With RPBE against the same mixture relaxed again, we obtain for rhombohedral Ag$_{3}$BiTe$_{3}$ (space group R-3, #148) (compare: mixture) a RPBE formation energy with respect to the mixture of competing phases of 41 meV atom⁻¹. Calculations on AgBiTe (space group C2/m) (compare: mixture) with RPBE against the same mixture relaxed again yield a RPBE formation energy with respect to the mixture of competing phases of 55 meV atom⁻¹.